Simulation summary

## monoclinic C6H12N2O4 (P2_1)
r2SCAN+rVV10 shifted to the HSE06 gap results
refractive index (589 nm, 38° from c): 1.60
index of refraction along b at a wavelength of 589 nm: 1.60
index of refraction at 589 nm along a principal axis tilted 19° from a: 1.62

## monoclinic Li2VF5 (C2/c)
r2SCAN+U shifted to the HSE06 gap results
refractive index (589 nm, 9° from c): 1.46
n(589 nm) nearly ⊥ bc: 1.51
index of refraction along b at a wavelength of 589 nm: 1.51